DFT results

crystal  space group  functional  result
triclinic Gd3NCl6  P-1, No. 2  r2SCAN+rVV10  unit cell volume (Z = 2) 488.0 Å³; volume per atom 24.40 Å³
tetragonal SrAgSBr  P4/nmm, No. 129  DFT-r2SCAN  unit cell volume 207.2 Å³; number of formula units Z 2; volume per atom 25.90 Å³
orthorhombic CoTa2O7  C222, No. 21  r2SCAN+U+rVV10  unit cell volume (Z = 8) 1008 Å³
In6GaAs7  R3m  LAK  unit cell volume (hexagonal axes) 1224 Å³; number of formula units Z 3
orthorhombic TaMn2AlB4  Pmmm, No. 47  MACE-MPA-0 (machine-learned potential)  unit cell volume 74.03 Å³; number of formula units Z 1; volume per atom 9.254 Å³
hexagonal RbLiPt  P63/mmc, No. 194  DFT-r2SCAN  unit cell volume (6 atoms) 160.9 Å³
orthorhombic YLu2TaO7  Cmcm, No. 63  DFT-PBEsol  unit cell volume 556.4 Å³; number of formula units Z 4; volume per atom 12.64 Å³
trigonal In5AlN3As3  P3m1, No. 156  PET-OMat-S (machine-learned potential)  unit cell volume 255.2 Å³; number of formula units Z 1; volume per atom 21.27 Å³
AgNi2SbTe4  I-42m  DFT-r2SCAN  unit cell volume (Z = 2) 449.1 Å³; volume per atom 28.07 Å³
MgZn2S2Te  P3m1  DFT (LDA)  unit cell volume 136.5 Å³; number of formula units Z 1
tetragonal YScZn6  P4/mmm, No. 123  PET-MAD-S 1.6 (machine-learned potential)  unit cell volume (8 atoms) 141.2 Å³
monoclinic BeZnSi2As4  Pc, No. 7  DFT-HSE06  unit cell volume 323.7 Å³; number of formula units Z 2
orthorhombic ZrTi2MoZn2  Cmmm, No. 65  DFT-HSE06  unit cell volume (12 atoms) 200.2 Å³; volume per atom 16.68 Å³
cubic NpP  Fm-3m, No. 225  DFT-r2SCAN  unit cell volume 185.5 Å³; number of formula units Z 4; volume per atom 23.19 Å³
CaPbNb2O6  P4mm  DFT-PBEsol  unit cell volume (Z = 1) 129.6 Å³
trigonal TaTiN2  P321, No. 150  r2SCAN+SOC  unit cell volume 130.9 Å³; number of formula units Z 3